First-principles data

According to r2SCAN, La2Co2Si2I in No. 115 has a net moment of 0.00 μB/formula unit.
At the r2SCAN level, rhodium(III) oxide hydroxide in No. 58 shows a net moment of 0.00 μB/formula unit.
At the r2SCAN level, K7Cu2F11 (potassium copper fluoride) in No. 38 shows a net moment of 0.00 μB/formula unit.
According to vdW-DF-cx+U, PNi2GaO6 in R3 has a net moment of 0.00 μB/formula unit.
According to r2SCAN+U, NbV3O8 (niobium vanadium oxide) in No. 8 has a net moment of 0.00 μB/formula unit.
At the r2SCAN level, NaBaScH6 (sodium barium scandium hydride) in No. 216 shows a net moment of 0.00 μB/formula unit.
At the PBE level, Lu2Fe4SnSi3 (lutetium iron tin silicide) in No. 28 shows a net moment of 0.00 μB/formula unit.
At the r2SCAN+rVV10 level, zinc-blende germanium carbide shows a net moment of 0.00 μB/formula unit.
At the r2SCAN level, GaGeSi2N5 in No. 8 shows a net moment of 0.00 μB/formula unit.
According to r2SCAN, AlBN2 in No. 14 has a net moment of 0.00 μB/formula unit.
According to r2SCAN+rVV10, GeSi2Te5 in C2/m has a net moment of 0.00 μB/formula unit.
At the r2SCAN level, TiTaN2 (titanium tantalum nitride) in No. 194 (remark: the magnetic order is undecided) shows a net moment of 0.4 μB/formula unit.
At the PBE level, Ni2B7P11 in No. 44 shows a net moment of 0.00 μB/formula unit.
According to r2SCAN, ReRh2Pt2 in C2/m has a net moment of 0.00 μB/formula unit.
According to r2SCAN+rVV10, monoamminelithium chloride in No. 4 has a net moment of 0.00 μB/formula unit.
According to r2SCAN, MgBeSi2As4 in No. 82 has a net moment of 0.00 μB/formula unit.